First-principles data

With DFT-r2SCAN, we obtain for monoclinic P4 Sc1 Y2 Zr1 in P2/m, monoclinic a volume of the conventional unit cell of 164.6 Å³ and a number of formula units Z of 1.
With DFT-PBE, we obtain for hexagonal B2 La1 in P6/mmm, hexagonal a volume of the conventional unit cell of 41.78 Å³ and a number of formula units Z of 1.
With r2SCAN+rVV10, we obtain for tetragonal Al1 F1 N2 O6 in P41, tetragonal a volume of the conventional unit cell of 489.6 Å³ and a number of atoms in the cell of 40.
With DFT-PBEsol, we obtain for RbSnAs in P3m1 a volume of the conventional unit cell (3 atoms) of 98.50 Å³.
With DFT-PBEsol, we obtain for rhombohedral In1 Sn1 in R-3m, rhombohedral a volume of the conventional unit cell (hexagonal axes) of 155.2 Å³ and a number of formula units Z of 3.
With DFT-PBE, we obtain for HfZrTi2O8 in C2/m a volume of the conventional unit cell of 281.7 Å³ and a number of atoms in the cell of 24.
Calculations on tetragonal ordered In0.8Al0.2Sb in I-4m2, tetragonal with PET-OMAD-S (machine-learned potential) yield a volume of the conventional unit cell (20 atoms) of 668.4 Å³.
Calculations on AgInSTe in Cc with BEEF-vdW yield a volume of the conventional unit cell (Z = 4) of 489.6 Å³ and a volume per atom of 30.60 Å³.
With DFT (LDA), we obtain for SbBP2 in P-3m1 a volume of the conventional unit cell of 135.0 Å³, a number of formula units Z of 2 and a volume per atom of 16.87 Å³.
Calculations on tetragonal Hf2 Ta5 in I4/mmm, tetragonal with DFT-r2SCAN yield a volume of the conventional unit cell of 269.8 Å³ and a number of atoms in the cell of 14.
Calculations on η-TiNi3 in P63/mmc, hexagonal with MACE-MPA-0 (a learned potential that was trained on PBE), at its own relaxed structure and not DFT's yield a volume of the conventional unit cell (Z = 4) of 188.6 Å³.
Calculations on monoclinic O7 Si2 Tl2 in C2/m, monoclinic with DFT-HSE06 yield a volume of the conventional unit cell (Z = 2) of 280.3 Å³.
Calculations on tetragonal Pd1 V1 in P4/nmm, tetragonal with DFT-PBEsol yield a volume of the conventional unit cell (4 atoms) of 55.38 Å³.
Calculations on AgBiSe2 in P3m1 with SevenNet-l3i5 (machine-learned potential) (remark: doubtful: it relaxed to a cell whose proportions differ from the given one's by over 8%) yield a volume of the conventional unit cell (Z = 1) of 131.4 Å³.
With DFT-PBEsol, we obtain for Hg2SSe in P3m1 a volume of the conventional unit cell (8 atoms) of 218.5 Å³.
Calculations on Ba2IrAuN in P4/mmm with DFT-HSE06 yield a volume of the conventional unit cell of 125.4 Å³ and a number of atoms in the cell of 5.
Calculations on monoclinic Cl2 La3 Si3 in C2/m, monoclinic with r2SCAN+rVV10 yield a volume of the conventional unit cell (32 atoms) of 807.7 Å³.
Calculations on Na2Ba6Si4O15 in P21/c with DFT-r2SCAN yield a volume of the conventional unit cell of 823.0 Å³, a number of formula units Z of 2 and a volume per atom of 15.24 Å³.
Calculations on Ti5NbC3 in C2/m with DFT-PBEsol yield a volume of the conventional unit cell of 945.4 Å³, a number of formula units Z of 8 and a volume per atom of 13.13 Å³.
With DFT-r2SCAN, we obtain for monoclinic Cd1 Mg2 O6 Zn3 in Cm, monoclinic a volume of the conventional unit cell (24 atoms) of 299.4 Å³ and a volume per atom of 12.47 Å³.
With DFT-PBEsol, we obtain for CsMnBr3 in P63/mmc a volume of the conventional unit cell (Z = 2) of 310.7 Å³.
With DFT-PBEsol, we obtain for triclinic C6H28N6S6Sn2 in P-1, triclinic a volume of the conventional unit cell of 1050 Å³ and a number of formula units Z of 2.
With MACE-MPA-0 (machine-learned potential), we obtain for monoclinic Al1 Au1 S2 in C2/m, monoclinic a volume of the conventional unit cell of 145.9 Å³, a number of formula units Z of 2 and a volume per atom of 18.23 Å³.
Calculations on hexagonal Ge1 Mn1 Ta1 in P-62m, hexagonal with DFT-r2SCAN yield a volume of the conventional unit cell (Z = 3) of 134.8 Å³.
With DFT-PBEsol, we obtain for tetragonal In1 Nb1 Ru2 in I4/mmm, tetragonal a volume of the conventional unit cell of 125.3 Å³ and a number of atoms in the cell of 8.
Calculations on Tl2SnO3 in Pnma with DFT-r2SCAN yield a volume of the conventional unit cell (Z = 4) of 420.0 Å³.
With DFT (LDA), we obtain for YSc2P3 in P4/mmm a volume of the conventional unit cell (12 atoms) of 227.4 Å³ and a volume per atom of 18.95 Å³.
Calculations on tetragonal Au2 Cu1 Ga1 in P4/mmm, tetragonal with PET-OMat-S (machine-learned potential) yield a volume of the conventional unit cell of 63.81 Å³ and a number of atoms in the cell of 4.
With DFT-PBE, we obtain for monoclinic B4 N3 Sb1 in Cm, monoclinic a volume of the conventional unit cell of 178.3 Å³ and a number of formula units Z of 2.
Calculations on cubic perovskite CsHgF3 with DFT-PBE yield a volume of the conventional unit cell of 102.0 Å³ and a number of atoms in the cell of 5.
With DFT-PBEsol, we obtain for hexagonal As1 Au1 Ca1 in P63mc, hexagonal a volume of the conventional unit cell (Z = 2) of 130.2 Å³.
With PET-MAD-S 1.6 (machine-learned potential), we obtain for orthorhombic cesium tetrabromozincate in Pnma, orthorhombic a volume of the conventional unit cell (28 atoms) of 1074 Å³.